Simulation summary

| Compound | Space group | Theory | Orientationally averaged static dielectric constant ε(0) | Mean polar phonon frequency [meV] | Mean energy of the phonon modes ⟨Eph⟩ [meV] |
|---|---|---|---|---|---|
| ScCuBaS3 | Cmcm, orthorhombic | r2SCAN | 17.0 | 35 | 23 |